Simulation summary

[r²SCAN+U] inverse spinel NiAl2O4 [P4122, #91]: mean on site force constant (Ni) = 258 N/m, mean on site force constant (Al) = 354 N/m, mean on site force constant (O) = 274 N/m
[r2SCAN] BeSnAsP [I212121, #24]: mean on site force constant (Be) = 123 N/m, mean on site force constant (Sn) = 188 N/m, mean on site force constant (As) = 171 N/m, mean on site force constant (P) = 174 N/m